{"formula": "ordered Mg₀.₂₅Zn₀.₇₅Se", "sg": "Pm", "xc": "MACE-MPA-0 (machine-learned potential)", "volume [Å3/atom]": 24.6}
{"formula": "Sn₂PdBaGe", "sg": "I4mm", "xc": "r2SCAN", "volume [Å3/atom]": 25.3}